Calculated properties

Within DFT-HSE06, interstitial H in Ru2Si3 in Pbcn is found to have a (+/0) thermodynamic transition level above the valence band edge of 1.09 eV and a (+/0) thermodynamic transition level below the conduction band edge of 0.00 eV.